Computed values

Formula  Symmetry  Theory  Unit cell volume [Å³]  Number of formula units Z
RbYCdN2  P222  MACE-MPA-0 (machine-learned potential)  251.0  2